Calculated properties

LuB12 [Fm-3m]; PBEsol; volume of the conventional unit cell 407.7 Å³; number of atoms in the cell 52
GeSiO4 [P-6m2]; SevenNet-l3i5+D3(BJ) (machine-learned potential); unit cell volume 228.4 Å³; number of formula units Z 2
Ge2ZnH6 [I4/mmm]; PET-MAD-S 1.6 (machine-learned potential); volume of the unit cell (Z = 2) 168.9 Å³; volume per atom 9.385 Å³
monoclinic Mn₅Ga₂Cl₁₂ [Pm]; r2SCAN+U+rVV10; volume of the unit cell (19 atoms) 470.6 Å³